Simulation summary

PtSe2 (Fd-3m) | r²SCAN | lowest optical phonon at the zone centre (negative if imaginary) 73.05 cm⁻¹
Nd2Te5 (Cmcm) | r2SCAN+rVV10 | barrier to sliding 3.80 meV/Å² | barrier to sliding, at the harder gap if there are two 3.80 meV/Å²
LiSrB9O15 (#161) | r2SCAN shifted to the HSE06 gap | refractive index at long wavelengths 1.54 | electronic permittivity 2.36 | refractive index at 589 nm 1.55 | birefringence at long wavelengths 0.016 | birefringence at 589 nm 0.016 | Abbe number 85
C10H10N4OS (#2) | r2SCAN+rVV10 | electron effective mass 2.70 electron masses
Ta2MoSi2C5 (#156), P3m1 order with 0% unlike pairs | PBEsol | volume 12.1 Å³ per atom
Ba2Bi2O7 (Imma) | r2SCAN with HSE06 band edges | p type limit above valence band 0.86 eV | n type limit below conduction band -1.47 eV
thallium chromium bromide Tl4CrBr6 (#128) | r2SCAN+U+rVV10 | Curie Weiss temperature -4.4 K
Ca2Ga2SiO6(OH)2 (I-42m) | r²SCAN | electrons per atom (filled shells, Ga 4s) 0.5 | band centre from the valence band top (filled shells, Ga 4s) -5.71 eV | electrons per atom (filled shells, Ga 4p) 0.8 | band centre from the valence band top (filled shells, Ga 4p) -3.30 eV | electrons per atom (filled shells, H 1s) 0.3 | band centre from the valence band top (filled shells, H 1s) -4.25 eV